Mg2VN3 (space group Cmc2_1), vanadium self-interstitial; r2SCAN with HSE06 band edges (remark: further charges may be stable); E_ZPL (electron capture, initial charge +3): 1.74 eV; reorganisation energy λ for electron capture by a centre of charge +3: 0.30 eV; emission peak energy for radiative electron capture in charge state +3: 1.44 eV; full width at half maximum of the emission band at 300 K for electron capture at charge +3: 0.38 eV
CZTS (Cu2ZnSnS4) (space group I-42m), Sb incorporated on the Sn sublattice (Sb_{Sn}); r2SCAN with HSE06 band edges; zero-phonon line energy E_ZPL for capture of a hole by the defect with charge 0: 0.61 eV; relaxation energy E_rel (hole capture, initial charge 0): 0.18 eV; average vibrational quantum for hole capture by a center of charge 0: 30 meV; lower-bound Huang-Rhys factor for capture of a hole by the defect with charge 0: 5.8; classical activation energy for non-radiative capture of a hole by the defect with charge 0: 0.27 eV; luminescence peak if a centre of charge 0 captures a hole radiatively: 0.44 eV
Bi2WO4(TeO3)2 (space group C2/c), N incorporated on the O sublattice (N_{O}), frac. coords [0.22, -0.0, 0.45], Wyckoff symbol 8f; r2SCAN+rVV10 with HSE06 band edges; E_ZPL (electron capture, initial charge 0): 2.77 eV
Ba2SrWO6 (space group R-3), K incorporated on the Ba sublattice (K_{Ba}); r2SCAN with HSE06 band edges; E_ZPL (electron capture, initial charge 0): 3.27 eV; reorganisation energy λ for electron capture by a centre of charge 0: 1.59 eV; average phonon energy for electron capture in charge state 0: 50 meV; lower-bound Huang-Rhys factor for capture of an electron by the defect with charge 0: 31.9; classical ΔE_b for nonradiative electron capture at charge 0: 0.45 eV; emission peak energy for radiative electron capture in charge state 0: 1.68 eV
Mo2O4(P2O7) (space group Pnma), interstitial Li (Li_{i}); r2SCAN with HSE06 band edges (remark: further charges may be stable); zero-phonon line energy E_ZPL for capture of a hole by the defect with charge 0: 3.01 eV; relaxation energy E_rel (hole capture, initial charge 0): 0.95 eV; average vibrational quantum for hole capture by a center of charge 0: 94 meV; classical activation energy for non-radiative capture of a hole by the defect with charge 0: 1.12 eV; luminescence peak if a centre of charge 0 captures a hole radiatively: 2.06 eV; photoluminescence linewidth at 300 K for recombination of a valence-band hole with the defect in charge state 0: 0.72 eV
Li4UO5 (space group I4/m), N on O's site, site 2b at 0 0 0.5; r2SCAN with HSE06 band edges; E_ZPL (electron capture, initial charge 0): 2.37 eV; reorganisation energy λ for electron capture by a centre of charge 0: 0.78 eV; average phonon energy for electron capture in charge state 0: 66 meV; lower-bound Huang-Rhys factor for capture of an electron by the defect with charge 0: 11.9; classical ΔE_b for nonradiative electron capture at charge 0: 0.81 eV; emission peak energy for radiative electron capture in charge state 0: 1.59 eV
wurtzite aluminum nitride, interstitial O (O_{i}); HSE06; E_ZPL (electron capture, initial charge +1): 4.49 eV; reorganisation energy λ for electron capture by a centre of charge +1: 1.33 eV; average phonon energy for electron capture in charge state +1: 80 meV; lower-bound Huang-Rhys factor for capture of an electron by the defect with charge +1: 16.7; classical ΔE_b for nonradiative electron capture at charge +1: 1.89 eV; emission peak energy for radiative electron capture in charge state +1: 3.17 eV
lead zirconate (PbZrO3) (space group Pbam), Pb antisite on the Zr site (Pb_{Zr}); r2SCAN with HSE06 band edges; E_ZPL (electron capture, initial charge -1): 2.24 eV; reorganisation energy λ for electron capture by a centre of charge -1: 1.03 eV; average phonon energy for electron capture in charge state -1: 62 meV; lower-bound Huang-Rhys factor for capture of an electron by the defect with charge -1: 16.4; classical ΔE_b for nonradiative electron capture at charge -1: 0.36 eV; emission peak energy for radiative electron capture in charge state -1: 1.21 eV